Calculated properties

Mn<sub>2</sub>PuSe<sub>4</sub> [Cmcm, No. 63] by DFT (r2SCAN) => calculated electronic band gap E<sub>g</sub> with SOC included 0.00 eV
Y8Sn3AsTe4 [R-3m] by r2SCAN+rVV10 => calculated electronic band gap E<sub>g</sub> with SOC included 0.00 eV